DFT results

| Compound | Space group | Functional | Remark | ΔE_mix vs. P3m1 YInSe3 and P3m1 YInS3 [meV atom⁻¹] |
|---|---|---|---|---|
| Y2In2Se5S | Cm | DFT (LDA) | doubtful: it includes the strain energy of another functional's geometry | 24.89 |